DFT results

* Sr3Zn3Ga2 (space group Cmcm): DFT-r2SCAN absorption of a small sphere in water (400 to 700 nm) 21 μm²/μm³, absorption of a small sphere in water (700 to 1350 nm) 5.6 μm²/μm³
* CaLa2Pd4Ge3 (space group #115): DFT-r2SCAN absorption of a small sphere in water (400 to 700 nm) 19 μm²/μm³, absorption of a small sphere in water (700 to 1350 nm) 8.0 μm²/μm³
* Sc3AuC (space group #174): DFT-r2SCAN absorption of a small sphere in water (400 to 700 nm) 19 μm²/μm³, absorption of a small sphere in water (700 to 1350 nm) 6.1 μm²/μm³
* PdAu6In (space group #38): DFT-r2SCAN absorption of a small sphere in water (400 to 700 nm) 25 μm²/μm³, absorption of a small sphere in water (700 to 1350 nm) 2.9 μm²/μm³
* ScTiIr2 (space group #123): DFT-r2SCAN absorption of a small sphere in water (400 to 700 nm) 12 μm²/μm³, absorption of a small sphere in water (700 to 1350 nm) 6.0 μm²/μm³
* LaCu2GaGe (space group P4/nmm): DFT-r2SCAN absorption of a small sphere in water (400 to 700 nm) 19 μm²/μm³, absorption of a small sphere in water (700 to 1350 nm) 7.8 μm²/μm³
* Fe2Ni (space group #164): DFT-r2SCAN absorption of a small sphere in water (400 to 700 nm) 15 μm²/μm³, absorption of a small sphere in water (700 to 1350 nm) 5.7 μm²/μm³
* Fe2AlGe (space group #123): DFT-r2SCAN absorption of a small sphere in water (400 to 700 nm) 15 μm²/μm³, absorption of a small sphere in water (700 to 1350 nm) 6.2 μm²/μm³
* antiperovskite Sc3TlC: DFT-r2SCAN absorption of a small sphere in water (400 to 700 nm) 11 μm²/μm³, absorption of a small sphere in water (700 to 1350 nm) 3.4 μm²/μm³
* LaIr2GeAs (space group #129): DFT-r2SCAN absorption of a small sphere in water (400 to 700 nm) 15 μm²/μm³, absorption of a small sphere in water (700 to 1350 nm) 6.3 μm²/μm³
* Lu5Sn3O (space group #193): DFT-r2SCAN absorption of a small sphere in water (400 to 700 nm) 14 μm²/μm³, absorption of a small sphere in water (700 to 1350 nm) 6.0 μm²/μm³
* Zr2Ga2Al (space group #43): DFT-r2SCAN absorption of a small sphere in water (400 to 700 nm) 14 μm²/μm³, absorption of a small sphere in water (700 to 1350 nm) 5.2 μm²/μm³